Computed values

SrLa (#57) by r²SCAN (remark: the magnetic order is undecided) → net magnetic moment 0.04 μB per atom